crystal	space group	theory	remark	result
SiGe5N8	Pm	revPBE+D3(BJ)	-	cell volume 169.1 Å³; number of atoms in the cell 14
cubic CaSrSi	F-43m, no. 216	DFT (r2SCAN)	-	unit cell volume (12 atoms) 406.4 Å³
triclinic NbAuSn2	P1, no. 1	DFT (r2SCAN)	-	conventional cell volume 1600 Å³; number of atoms in the cell 72
tetragonal Sn2O	P42/mnm, no. 136	DFT (r2SCAN)	-	unit cell volume 129.9 Å³; number of atoms in the cell 6; volume per atom 21.65 Å³
tetragonal LiPt2Al	I4/mmm, no. 139	DFT (r2SCAN)	-	cell volume V (8 atoms) 106.6 Å³
monoclinic K4Ti2(O2)2F8·H2O	C2/c, no. 15	DFT (r2SCAN)	-	unit-cell volume (84 atoms) 1221 Å³; volume per atom 14.53 Å³
tetragonal BaMgSnS4	I-4, no. 82	vdW-DF-cx	-	unit cell volume (Z = 2) 379.5 Å³
ScPtP	P63mc	DFT-PBE	-	conventional cell volume 102.7 Å³; number of atoms in the cell 6
orthorhombic Ca3Co2O7	Cmc21, no. 36	DFT (r2SCAN)	-	unit cell volume 517.4 Å³; number of atoms in the cell 48; volume per atom 10.78 Å³
monoclinic Sr2Fe2Bi2N	C2/m, no. 12	DFT (LDA)	not the ground state; doubtful	unit cell volume 292.7 Å³; number of atoms in the cell 14; volume per atom 20.91 Å³
orthorhombic RuPt2NiAl4	Pmmm, no. 47	DFT-PBE	-	unit cell volume (8 atoms) 109.8 Å³
tetragonal ScPb2TaO6	P4/mmm, no. 123	DFT-PBE	-	unit cell volume (10 atoms) 137.9 Å³
orthorhombic MoTe	Cmcm, no. 63	r²SCAN+rVV10	-	volume of the conventional unit cell (8 atoms) 223.5 Å³
tetragonal Mn2Co2NiSb2	P-4m2, no. 115	DFT (r2SCAN)	-	cell volume 104.7 Å³; number of formula units Z 1
alpha-KHF2	I4/mcm, no. 140	PET-MAD-S 1.6 (machine-learned potential)	-	unit cell volume 212.3 Å³; number of formula units Z 4
hexagonal Na2LiAu3	P63/mmc, no. 194	DFT (r2SCAN)	-	cell volume V 230.3 Å³; number of atoms in the cell 12; volume per atom 19.19 Å³